When tetragonal Li2SrNiCuN2 in I-4m2 is calculated with DFT-PBEsol, the bulk modulus is 92 GPa.
We ran r²SCAN+U on monoclinic ZnV2O4 in Cm (remark: has imaginary modes) and found that its most imaginary phonon frequency is -64 cm-1, its highest phonon frequency is 701 cm-1 and its highest longitudinal phonon frequency at gamma is 697 cm-1.